Computed values

1. CoI₆ (space group I4̄): r2SCAN+U unit cell volume (14 atoms) 955.8 Å³
2. Sn6Te2Se3 (space group C2): PET-OMAD-S (machine-learned potential) conventional cell volume (22 atoms) 609.9 Å³